[PET-OMat-S (machine-learned potential)] Au2SiSe3 (space group Cc): K0 = 15 GPa
[r²SCAN] Sc5SiSe5 (space group Cm): K0 = 68 GPa